With DFT (r2SCAN), we obtain for orthorhombic BiCd2O6P (space group Cmc21) a 3p orbital population per P atom (occupied states) of 1.1, a centroid of the occupied P 3p PDOS (E_VBM = 0) of -5.19 eV, a 2p orbital population per O atom (occupied states) of 5.1 and a centroid of the occupied O 2p PDOS (E_VBM = 0) of -2.80 eV.
With r2SCAN+U, we obtain for tetragonal CdCoNa2O4 (space group I-4) a first-neighbor distance r(Co–O) of 1.78 Å, a first-neighbor distance r(Cd–O) of 2.20 Å and a first-neighbor distance r(Na–O) of 2.30 Å.